Simulation summary

Zr₆SnBi in Pm-3 by r2SCAN meta-GGA → net magnetization 0.018 T, spin polarization ratio at the Fermi level -5 %
BaBe₂CoF₈ in C2/m by r2SCAN+U → net magnetization 0.22 T
CoIrS₄ in P2₁/c by r2SCAN meta-GGA → net magnetization 0.25 T, spin polarization ratio at the Fermi level 49 %
Ag₂BrClF in C2/m by r2SCAN+rVV10 → net magnetization 0.11 T, spin polarization ratio at the Fermi level -62 %
Cr₂Ni₉Ge in P4/mmm by r2SCAN meta-GGA → net magnetization 0.48 T, spin polarization ratio at the Fermi level 22 %
CaNiPt₂ in R-3m by r2SCAN meta-GGA → net magnetization 0.035 T, spin polarization ratio at the Fermi level 1 %
MoFe₁₄Ge in Cmmm by r2SCAN meta-GGA → net magnetization 2.11 T, spin polarization ratio at the Fermi level -28 %
CsK2Mo3F12 in R-3m by r2SCAN+U → net magnetization 0.10 T
Mo2Fe6P3 in Pmmn by r2SCAN meta-GGA → net magnetization 1.18 T, spin polarization ratio at the Fermi level -23 %
Mn₂FeB₂ in Cmmm by r2SCAN meta-GGA → net magnetization 1.72 T, spin polarization ratio at the Fermi level -5 %
TaFeRh₂ in P4/mmm by r2SCAN meta-GGA → net magnetization 0.56 T, spin polarization ratio at the Fermi level -68 %
RhPd₃Pt₄ in I4/mmm by r2SCAN meta-GGA → net magnetization 0.29 T, spin polarization ratio at the Fermi level -18 %
Cs₄NpBr₇ in C2/m by r2SCAN+U → net magnetization 0.085 T
Am(IO₃)₃ in P2₁/c by r2SCAN meta-GGA → net magnetization 0.33 T
Eu2TlIn3 in P3m1 by r2SCAN meta-GGA → net magnetization 0.96 T, spin polarization ratio at the Fermi level 54 %
TaCr₃Pt₁₂ in P4/mmm by r2SCAN meta-GGA → net magnetization 0.46 T, spin polarization ratio at the Fermi level 52 %